Calculated properties

r²SCAN+rVV10 run on In3SbTe2 (No. 139) finished: average Bader volume of In = 22.6 Å^3, average Bader volume of Sb = 33.8 Å^3, average Bader volume of Te = 35.6 Å^3
DFT-r2SCAN run on Sc5Zr4Ag (No. 123) finished: stiffness matrix element C11 = 127 GPa, stiffness matrix element C12 = 32.2 GPa, stiffness matrix element C13 = 58.2 GPa, stiffness matrix element C33 = 104 GPa, stiffness matrix element C44 = 48.1 GPa, stiffness matrix element C66 = 23.1 GPa
DFT-HSE06 run on dolomite CaMg(CO3)2, point defect Mg(i) (remark: further charges may be stable) finished: (+/2+) thermodynamic transition level above the valence band edge = 3.76 eV, (+/2+) thermodynamic transition level below the conduction band edge = 3.45 eV, (0/+) thermodynamic transition level above the valence band edge = 4.72 eV, (0/+) thermodynamic transition level below the conduction band edge = 2.49 eV
DFT-r2SCAN run on Ba2YAg5S6 (C2/m), at 300 K finished: median mean free path of heat carriers = 5.0 nm, thermal-conductivity-weighted median phonon group velocity = 1.8 km s⁻¹, τ_median of heat-conducting phonons = 3.4 ps
r²SCAN+rVV10 run on C10H10Br4I2N2O2U (P-1) finished: hole effective mass at 8° from the c axis = 6.1 m0, valence-band hole effective mass at an angle of 15° to the reciprocal axis a* = 20 m0, hole effective mass at 7° from the normal to the ac plane = 23 m0
DFT-r2SCAN run on Ra2YMoO6 (No. 225) finished: ΔEf = -3.00 eV atom⁻¹
r²SCAN+rVV10 with HSE06 band edges run on WTeSe on ZrSSe finished: CBM of WTeSe relative to ZrSSe = 0.981 eV
r²SCAN+rVV10 run on Ag3Cl3F (Cmcm) finished: atomic volume = 20.5 Å^3/atom
DFT-r2SCAN run on Ti5FeSn3 (No. 57) finished: DOS at the Fermi level (SOC included) = 0.64 per eV per atom
r²SCAN+rVV10 run on RbGeH (No. 11) finished: electron occupation of the 4p subshell per rubidium atom = 6.0, rubidium 4p band centre (filled states only, valence band top at zero) = -12.20 eV, electron occupation of the 4s subshell per germanium atom = 1.5, germanium 4s band centre (filled states only, valence band top at zero) = -7.68 eV, electron occupation of the 4p subshell per germanium atom = 3.0, germanium 4p band centre (filled states only, valence band top at zero) = -2.23 eV
MN15-L run on Mg2Sc2O5 (No. 194), -1.5% uniaxial strain along [1-100] finished: calculated min. direct gap = 4.297 eV
PET-OMAD-S (machine-learned potential) run on IrPt (No. 129) finished: c44 = 128.2 GPa, ν (Hill average) = 0.311, polycrystalline P-wave velocity = 4.663 km s⁻¹, transverse acoustic velocity vT in polycrystalline form = 2.444 km s⁻¹, Debye temperature from elastic constants = 333.5 K
DFT-r2SCAN run on Na6ZnSn2 (No. 12) finished: calculated band gap = 0.09 eV
DFT-r2SCAN run on HfTi2Ir3 (P4/mmm) finished: perceptual lightness L* = 79, a* value = -1, CIELAB yellow-blue coordinate b* = 3, C* = 4
DFT-HSE06 run on Mg3HgS4 (Pmn21), interstitial S (remark: further charges may be stable) finished: (2+/4+) thermodynamic transition level above the valence band edge = 0.03 eV, (2+/4+) thermodynamic transition level below the conduction band edge = 3.19 eV, (0/2+) thermodynamic transition level above the valence band edge = 0.90 eV, (0/2+) thermodynamic transition level below the conduction band edge = 2.32 eV, (2−/0) thermodynamic transition level above the valence band edge = 2.90 eV, (2−/0) thermodynamic transition level below the conduction band edge = 0.32 eV
DFT-r2SCAN run on Ca2GeO4 (Pnma) finished: single-axis r.m.s. amplitude of vibration of O at 0 K = 5.7 pm, single-axis r.m.s. amplitude of vibration of O at room temperature = 8.7 pm, single-axis r.m.s. amplitude of vibration of Ca at 0 K = 4.7 pm, single-axis r.m.s. amplitude of vibration of Ca at room temperature = 8.4 pm, single-axis r.m.s. amplitude of vibration of Ge at 0 K = 3.6 pm, single-axis r.m.s. amplitude of vibration of Ge at room temperature = 7.1 pm
DFT-r2SCAN run on MnFeTe2 (No. 115) finished: paramagnetic Curie temperature θp = -1340 K
DFT-r2SCAN run on Sc4TiPd5 (P4/mmm) finished: hyperbolic bandwidth = 0.00 eV, mean imaginary part of the interband dielectric function from 800 to 2500 nm = 21
DFT-r2SCAN run on Ac(SeO4)Cl (No. 12) finished: main component Vzz of the EFG tensor at Ac = -6.91 ×10²¹ V/m², actinium electric field gradient (EFG) asymmetry parameter = 0.96, main component Vzz of the EFG tensor at Se = 3.56 ×10²¹ V/m², selenium electric field gradient (EFG) asymmetry parameter = 0.87, main component Vzz of the EFG tensor at Cl = 2.80 ×10²¹ V/m², chlorine electric field gradient (EFG) asymmetry parameter = 0.21
DFT-HSE06 run on UTa2O8 (C2/m) finished: calculated band gap = 4.02 eV
r²SCAN+rVV10 run on Sr4SbNTe (Cmcm) finished: F_vib including zero-point energy at 50 K = 24 meV/atom, F_vib including zero-point energy at 100 K = 18 meV/atom, F_vib including zero-point energy at 200 K = -8 meV/atom, F_vib including zero-point energy at 298 K = -44 meV/atom, F_vib including zero-point energy at 600 K = -201 meV/atom, F_vib including zero-point energy at 1000 K = -468 meV/atom
DFT-r2SCAN run on La2MgAg4In3 (No. 115) finished: bulk modulus = 66 GPa
r²SCAN+rVV10 run on stannite Cu2CdSiTe4 finished: specific heat (300 K) = 0.246 kJ/(kg K)
revPBE0 run on monoclinic AlNbO4, -2% biaxial strain in the (001) plane finished: calculated min. direct gap = 6.170 eV
DFT (LDA) run on NaFeSe2 (I-4m2) (remark: not the ground state; doubtful) finished: atomic volume = 19.5 Å^3/atom
DD-PBE0+SOC run on RbK2Cu3P2 (No. 166) finished: calculated band gap = 2.19 eV
DFT-r2SCAN run on CaMgPtGa (No. 36) finished: main component Vzz of the EFG tensor at Ca = 3.09 ×10²¹ V/m², calcium electric field gradient (EFG) asymmetry parameter = 0.96, absolute value of eQV_zz/h at the calcium nucleus = 3.05 MHz, frequency of the uppermost Ca NQR line = 0.589 MHz, main component Vzz of the EFG tensor at Mg = 1.57 ×10²¹ V/m², magnesium electric field gradient (EFG) asymmetry parameter = 0.20
DFT-r2SCAN run on La2Pd3AuSn4 (No. 115) finished: Drude plasma energy ħΩ_p = 4.82 eV, vF,rms = 6.94 ×10⁵ m/s, λ × ρ0 = 15.1 ×10⁻¹⁶ Ω m², smallest principal plasma frequency = 4.20 eV, highest plasma frequency ωp in any direction = 5.10 eV, ρλ product along the best axis = 13.4 ×10⁻¹⁶ Ω m²
rVV10 run on Ta2W2O11 (No. 166) finished: atomic volume = 15.9 Å^3/atom
r²SCAN + SOC run on GeTe (No. 62), mobile electrons (remark: The undoped crystal's own electrons and holes change the coefficient by 10 μV/K or more up to 10¹⁹ per cm³ at 600 K and up to 10¹⁹ at 900 K, and the second set's often at heavier doping and lower temperature too. Those values hang on the gap, and on giving electrons and holes the same relaxation time. r2SCAN usually makes a gap too narrow. HSE06 gives these bands a gap of 0.48 eV) finished: thermoelectric power (TEP) at room temperature with doping of 1e+18 per cubic centimetre = -450 μV/K, thermoelectric power (TEP) at room temperature with doping of 1e+19 per cubic centimetre = -260 μV/K, thermoelectric power (TEP) at room temperature with doping of 1e+20 per cubic centimetre = -87 μV/K, thermoelectric power (TEP) at room temperature with doping of 1e+21 per cubic centimetre = -30 μV/K
r²SCAN+rVV10 run on SrThP2 (No. 166) finished: mean Bader charge on strontium atoms = 1.44 e, mean Bader charge on thorium atoms = 2.10 e, mean Bader charge on phosphorus atoms = -1.77 e
r²SCAN+rVV10 run on La6P2NS3 (No. 12) finished: ε2 at 3 eV excluding the intraband (Drude) term = 5.0, ε2 at 5 eV excluding the intraband (Drude) term = 7.0